{"compound": "hexagonal Lu₃ScB₈", "space_group": "P6/mmm, No. 191", "method": "PET-OMat-S (machine-learned potential)", "formation energy [eV per atom]": -0.71}
{"compound": "cubic TlTaO₃", "space_group": "Pm3̄m, No. 221", "method": "DFT (PBEsol)", "formation energy [eV per atom]": -2.22}
{"compound": "tetragonal Fe₂Ni₉Rh", "space_group": "P4/mmm, No. 123", "method": "r2SCAN meta-GGA", "formation energy [eV per atom]": -0.07}
{"compound": "CaIrO3-type Al₂O₃", "method": "r2SCAN meta-GGA", "formation energy [eV per atom]": -3.02, "measured": "Al2O3 (α, R-3c): formation enthalpy -1675.7 kJ/mol"}
{"compound": "orthorhombic HfPTe", "space_group": "Immm, No. 71", "method": "r2SCAN meta-GGA", "formation energy [eV per atom]": -0.96}
{"compound": "tetragonal Ba₃Y₂O₆", "space_group": "I4/mmm, No. 139", "method": "r2SCAN meta-GGA", "formation energy [eV per atom]": -3.24}
{"compound": "Gd2Co7-type Y₂Ni₇", "method": "r2SCAN meta-GGA", "formation energy [eV per atom]": -0.34}
{"compound": "orthorhombic YSnSi", "space_group": "Cmcm, No. 63", "method": "rev-vdW-DF2", "formation energy [eV per atom]": -0.62}